Calculated properties

Formula; Space group; Method; Result
NaLiNbBr6; P-31c; r2SCAN+rVV10; "effective density of valence states at 300 K 4.7e+19 per cm³; distance to the next valence band of its spin 0.01 eV; distance to the valence top of the other spin 1.76 eV"
Ta2VB4; Immm; r2SCAN; "states at Fermi level with spin-orbit coupling 0.35 per eV per atom; cohesive energy with spin-orbit coupling 7.14 eV/atom"
ZrTi2Ni2Pd2As4; Pm; r2SCAN; resistivity times mean free path along worst axis 140 ×10⁻¹⁶ Ω m²
Al2W3N6; P63/mcm; a learned potential, on a structure that the potential relaxed and DFT didn't; "volume by a learned potential, on a structure that it relaxed and DFT didn't 9.64 Å³ per atom; formation energy by a learned potential, on a structure that it relaxed and DFT didn't -0.862 eV per atom; energy above rivals by a learned potential, on a structure that it relaxed and DFT didn't -33 meV per atom"